According to r2SCAN, TiMnRu2 (P4/mmm) has a ħω_p of 4.66 eV, an rms electron group velocity at E_F of 4.98 ×10⁵ m/s, a ρλ of 12.4 ×10⁻¹⁶ Ω m², an ω_p,min of 4.61 eV, a highest plasma frequency ω_p in any direction of 4.76 eV and a resistivity × MFP along the best axis of 11.8 ×10⁻¹⁶ Ω m².
According to r2SCAN, Ti₆C₃ON₂ (C2/m) has a ħω_p of 4.61 eV, an rms electron group velocity at E_F of 5.01 ×10⁵ m/s, a ρλ of 12.4 ×10⁻¹⁶ Ω m², an ω_p,min of 4.01 eV, a highest plasma frequency ω_p in any direction of 5.37 eV and a resistivity × MFP along the best axis of 9.60 ×10⁻¹⁶ Ω m².
According to r2SCAN, Sc₂CrAl₃ (P6₃/mmc) has a ħω_p of 2.35 eV, an rms electron group velocity at E_F of 3.64 ×10⁵ m/s, a ρλ of 35.3 ×10⁻¹⁶ Ω m², an ω_p,min of 2.19 eV, a highest plasma frequency ω_p in any direction of 2.43 eV and a resistivity × MFP along the best axis of 32.2 ×10⁻¹⁶ Ω m².
At the r2SCAN level, SrCaGa₄ (Imm2) shows a ħω_p of 2.81 eV, an rms electron group velocity at E_F of 6.34 ×10⁵ m/s, a ρλ of 42.2 ×10⁻¹⁶ Ω m², an ω_p,min of 2.42 eV, a highest plasma frequency ω_p in any direction of 3.44 eV and a resistivity × MFP along the best axis of 29.2 ×10⁻¹⁶ Ω m².
At the r2SCAN level, Rh₃GaB (P6₃/mmc) shows a ħω_p of 4.09 eV, an rms electron group velocity at E_F of 3.35 ×10⁵ m/s, a ρλ of 10.9 ×10⁻¹⁶ Ω m², an ω_p,min of 3.91 eV, a highest plasma frequency ω_p in any direction of 4.43 eV and a resistivity × MFP along the best axis of 9.51 ×10⁻¹⁶ Ω m².
According to r²SCAN+U+rVV10, Cu₅IrCl₁₂ (C2/m) has a ħω_p of 0.52 eV, an rms electron group velocity at E_F of 1.03 ×10⁵ m/s, a ρλ of 197 ×10⁻¹⁶ Ω m², an ω_p,min of 0.22 eV, a highest plasma frequency ω_p in any direction of 0.80 eV and a resistivity × MFP along the best axis of 90.6 ×10⁻¹⁶ Ω m².
At the r2SCAN level, Ti₂V₂Ru (I4/mmm) shows a ħω_p of 3.56 eV, an rms electron group velocity at E_F of 3.33 ×10⁵ m/s, a ρλ of 14.3 ×10⁻¹⁶ Ω m², an ω_p,min of 2.30 eV, a highest plasma frequency ω_p in any direction of 4.05 eV and a resistivity × MFP along the best axis of 11.3 ×10⁻¹⁶ Ω m².
At the r2SCAN level, NiCuAu (C2/m) shows a ħω_p of 4.94 eV, an rms electron group velocity at E_F of 5.18 ×10⁵ m/s, a ρλ of 11.4 ×10⁻¹⁶ Ω m², an ω_p,min of 4.48 eV, a highest plasma frequency ω_p in any direction of 5.62 eV and a resistivity × MFP along the best axis of 9.56 ×10⁻¹⁶ Ω m².
At the r2SCAN level, Sc₃PtAl₃Ge₂ (P6̄2m) shows a ħω_p of 3.09 eV, an rms electron group velocity at E_F of 3.75 ×10⁵ m/s, a ρλ of 20.8 ×10⁻¹⁶ Ω m², an ω_p,min of 2.69 eV, a highest plasma frequency ω_p in any direction of 3.27 eV and a resistivity × MFP along the best axis of 19.1 ×10⁻¹⁶ Ω m².
At the r2SCAN level, Cs2Au2Cd3 (C2/m) shows a ħω_p of 3.69 eV, an rms electron group velocity at E_F of 7.16 ×10⁵ m/s, a ρλ of 28.3 ×10⁻¹⁶ Ω m², an ω_p,min of 1.74 eV, a highest plasma frequency ω_p in any direction of 4.80 eV and a resistivity × MFP along the best axis of 18.0 ×10⁻¹⁶ Ω m².
According to r2SCAN, Ca2HfTiP4 (P2/m) has a ħω_p of 2.11 eV, an rms electron group velocity at E_F of 4.92 ×10⁵ m/s, a ρλ of 56.2 ×10⁻¹⁶ Ω m², an ω_p,min of 1.80 eV, a highest plasma frequency ω_p in any direction of 2.38 eV and a resistivity × MFP along the best axis of 45.0 ×10⁻¹⁶ Ω m².
At the r2SCAN level, YCoPdGe2 (I-4m2) shows a ħω_p of 3.53 eV, an rms electron group velocity at E_F of 4.72 ×10⁵ m/s, a ρλ of 19.4 ×10⁻¹⁶ Ω m², an ω_p,min of 2.87 eV, a highest plasma frequency ω_p in any direction of 4.58 eV and a resistivity × MFP along the best axis of 12.3 ×10⁻¹⁶ Ω m².